Calculated properties

| compound | symmetry | functional | unit cell volume (Z = 2) [Å³] |
|---|---|---|---|
| CuCdAuSiSe₂S₂ | P2₁, monoclinic | r²SCAN | 359.4 |